DFT (LDA) gives rock-salt strontium monoselenide a cell volume of 229.4 Å³ and a number of formula units Z of 4.

DFT (PBEsol) gives TiCo4Ge3 (I4/mmm) a cell volume (16 atoms) of 190.5 Å³.

DFT (r2SCAN) gives IrIn₂ intermetallic (Fm3̄m, No. 225) a cell volume (Z = 4) of 256.3 Å³.

DFT (r2SCAN) predicts that the neodymium ruthenium boride NdRu₃B₂ (P6/mmm, No. 191) has a cell volume of 80.46 Å³ and a number of atoms in the cell of 6.